Ag2Sb4Te3 (space group No. 164) was studied in r2SCAN meta-GGA, where its unit-cell volume (9 atoms) equals 248.7 Å³.